formula	symmetry	theory	energy released on reaction with ice [eV per molecule]	mass of H₂O taken up from ice in the first step relative to the material's initial mass [%]
Ba3Ga4O9	P-1	r2SCAN	0.47	2.2